{"formula": "anti-Th3P4-type La4Sb3", "xc": "a learned potential, quasi-harmonic to first order, at constant pressure, on a structure that the potential relaxed and DFT didn't", "constant-pressure heat capacity at 300 K from a machine-learning potential [J/(mol K)]": 173.6}
{"formula": "Sm2GeMoO8", "sg": "I-4m2", "xc": "a learned potential, quasi-harmonic to first order, at constant pressure, on a structure that the potential relaxed and DFT didn't", "constant-pressure heat capacity at 300 K from a machine-learning potential [J/(mol K)]": 229}
{"formula": "Ir4Zn3Ge (iridium zinc germanide)", "sg": "Im-3m", "xc": "a learned potential, quasi-harmonic to first order, at constant pressure, on a structure that the potential relaxed and DFT didn't", "constant-pressure heat capacity at 300 K from a machine-learning potential [J/(mol K)]": 192.8}
{"formula": "Cd4CoI10", "sg": "I-4", "xc": "PET-OMat, quasi-harmonic to first order, at constant pressure, on a structure that the potential relaxed and DFT didn't", "constant-pressure heat capacity at 300 K from a machine-learning potential [J/(mol K)]": 370}
{"formula": "Cr3Ir4O14 (chromium iridium oxide)", "sg": "P4_2/mnm", "xc": "a learned potential, quasi-harmonic to first order, at constant pressure, on a structure that the potential relaxed and DFT didn't", "constant-pressure heat capacity at 300 K from a machine-learning potential [J/(mol K)]": 368}
{"formula": "Pr2MgAu5Zn2 intermetallic", "sg": "R-3m", "xc": "a learned potential, quasi-harmonic to first order, at constant pressure, on a structure that the potential relaxed and DFT didn't", "constant-pressure heat capacity at 300 K from a machine-learning potential [J/(mol K)]": 250}
{"formula": "BaTa2O6", "sg": "P4/mmm", "xc": "PET-OMAD, quasi-harmonic to first order, at constant pressure (on a structure that the potential relaxed and DFT didn't)", "constant-pressure heat capacity at 300 K from a machine-learning potential [J/(mol K)]": 181.8}
{"formula": "Y2CoAlO6", "sg": "R-3", "xc": "PET-OMAD, quasi-harmonic to first order, at constant pressure, on a structure that the potential relaxed and DFT didn't", "constant-pressure heat capacity at 300 K from a machine-learning potential [J/(mol K)]": 192}
{"formula": "Li3NiUO5", "sg": "Cm", "xc": "PET-OMat, quasi-harmonic to first order, at constant pressure (on a structure that the potential relaxed and DFT didn't)", "constant-pressure heat capacity at 300 K from a machine-learning potential [J/(mol K)]": 206}
{"formula": "KTbTl4Pb2 intermetallic", "sg": "I4/mmm", "xc": "a learned potential, quasi-harmonic to first order, at constant pressure, on a structure that the potential relaxed and DFT didn't", "constant-pressure heat capacity at 300 K from a machine-learning potential [J/(mol K)]": 207.2}
{"formula": "Rh5Zn2SiB2", "sg": "P4/mbm", "xc": "a learned potential, quasi-harmonic to first order, at constant pressure, on a structure that the potential relaxed and DFT didn't", "constant-pressure heat capacity at 300 K from a machine-learning potential [J/(mol K)]": 222}
{"formula": "Hf2WB2 (hafnium tungsten boride)", "sg": "P4/mbm", "xc": "PET-OMAD, quasi-harmonic to first order, at constant pressure (on a structure that the potential relaxed and DFT didn't)", "constant-pressure heat capacity at 300 K from a machine-learning potential [J/(mol K)]": 105.0}